When In$_{2}$Zn$_{2}$O$_{5}$ (space group R3m) is calculated with GGA-PBEsol, the unit cell volume (hexagonal axes) is 347.7 Å³ and the number of atoms in the cell is 27.

We ran r²SCAN on Pd$_{2}$MnSc (space group P4/mmm) and found that its volume of the unit cell is 64.41 Å³ and its number of atoms in the cell is 4.

When magnesium acetylide (space group P4$_{2}$/mnm) is calculated with rev-vdW-DF2, the unit cell volume (Z = 2) is 76.17 Å³ and the volume per atom is 12.70 Å³.

When GaNi$_{2}$ZrHfSb (space group Fdd2) is calculated with HSE, the volume of the unit cell is 847.9 Å³ and the number of formula units Z is 8.

When PtPdK$_{4}$S$_{4}$ (space group Cm) is calculated with r²SCAN, the unit-cell volume (20 atoms) is 497.9 Å³ and the volume per atom is 24.89 Å³.

When barium hexafluorotitanate (space group R-3) is calculated with r²SCAN, the volume of the conventional unit cell (hexagonal axes, 24 atoms) is 390.5 Å³.

When SnSbSe (space group C2/m) is calculated with rev-vdW-DF2, the unit cell volume is 380.4 Å³ and the number of formula units Z is 4.

When Cu$_{2}$SrAs$_{2}$ (space group P4/nmm) is calculated with SevenNet-l3i5 (machine-learned potential), the conventional cell volume is 191.0 Å³ and the number of atoms in the cell is 10.